Q: What does DFT (r2SCAN) give for ScHfNi2Sn2 [P3m1]?
A: The mean interband ε2 from 800 to 2500 nm is 14.

Q: What does HSE12s give for a (101)-oriented surface of Cs2VCl4Br2 [I4/mmm] (film thickness 11.9 Å)?
A: The surface ionization energy is 7.12 eV.

Q: What does r2SCAN + SOC give for electrons in NH4AgMoS4 [I-4] (remark: The undoped crystal's own electrons and holes change the coefficient by 10 μV/K or more up to 10¹⁸ per cm³ at 900 K, and the second set's often at heavier doping and lower temperature too. Those values hang on the gap, and on giving electrons and holes the same relaxation time. r2SCAN usually makes a gap too narrow. HSE06 gives these bands a gap of 2.02 eV)?
A: The Seebeck coefficient at 900 K (doping 1e+18 per cm³) is -745 μV/K, the Seebeck coefficient at 900 K (doping 1e+19 per cm³) is -576 μV/K, the Seebeck coefficient at 900 K (doping 1e+20 per cm³) is -380 μV/K and the Seebeck coefficient at 900 K (doping 1e+21 per cm³) is -193 μV/K.

Task: estimate the hybrid DFT (HSE06) result for Y2Ni3PdP4 [P-4m2].
Answer: calculated band gap 0.00 eV

Q: What does GFN1-xTB (tight binding) give for B4PAs2Sb [R3m] (-0.5% biaxial strain in the (11-20) plane) (remark: without LO-TO splitting)?
A: The highest zone-center phonon frequency is 781 cm-1.

Q: What does DFT (r2SCAN) give for HfZr3C2 [R3m]?
A: The net magnetic moment is 0.00 μB/atom.

Q: What does DFT (r2SCAN) give for Y2Fe3Sn5 [C2/m]?
A: The states at the Fermi level is 0.42 per eV per atom.

Task: estimate the PBEsol+DMFT at 600 K with a fixed double counting result for MgTi5Cr6Ge6 [Amm2] (double counting: fixed, bands: pbesol, kelvin: 600).
Answer: magnetic ions' share of the states at the poorer edge of the gap by DMFT, taken as 0 if there is no gap or a wide band sets it 0.00 %

Q: What does r2SCAN+rVV10 give for Ag3AuI8 [C2/m]?
A: The states at Fermi level with spin-orbit coupling is 0.60 per eV per atom.

Task: estimate the hybrid DFT (HSE06) result for a (010)-oriented surface of MgGaF5 [C222_1] (terminated by 2 F over Mg, from the bulk band edges).
Answer: surface electron affinity 1.09 eV

Q: What does DFT (r2SCAN) give for Ge on Si's site next to Pt on Si's site in diamond cubic Si [Fd-3m]?
A: The binding energy (positive if they attract) (Ge_Si(0) + Pt_Si(+2) → Ge_Si–Pt_Si(+2)) is -0.05 eV, the binding energy (positive if they attract) (Ge_Si(0) + Pt_Si(+1) → Ge_Si–Pt_Si(+1)) is -0.09 eV, the binding energy (positive if they attract) (Ge_Si(0) + Pt_Si(0) → Ge_Si–Pt_Si(0)) is -0.09 eV and the binding energy (positive if they attract) (Ge_Si(0) + Pt_Si(-1) → Ge_Si–Pt_Si(-1)) is -0.16 eV.

Q: What does DFT (r2SCAN) give for TiGeO4 [P2_1/c]?
A: The bulk modulus is 244 GPa.

Q: What does r2SCAN+rVV10 give for Rb2Mo2O5(C2O4)2·2H2O [P2_1/c]?
A: The formation energy is -1.60 eV/atom.

Q: What does DFT (r2SCAN) give for Sr8Mn2FeN8 [C2/m] (remark: the magnetic order is undecided)?
A: The net magnetic moment is 0.00 μB/atom.

Q: What does DFT (r2SCAN) give for RuAsSe [P21]?
A: The energy above hull is 33 meV/atom, the cohesive energy is 4.41 eV/atom and the density is 7.96 g/cm³.
Experimentally, RuAsSe (arsenopyrite type, P21/c) has a density of 8.11 g/cm³ (298 K, X-ray density).

Task: estimate the DFT (r2SCAN) result for Y6Zn5In [Immm].
Answer: states at the Fermi level 0.83 per eV per atom